DFT results

crystal  symmetry  theory  cell volume per atom [Å³/atom]
MgNi3P2  C2/m  r2SCAN meta-GGA  12.4
AgCs4F8Rb3  C2/m  r2SCAN meta-GGA  23.5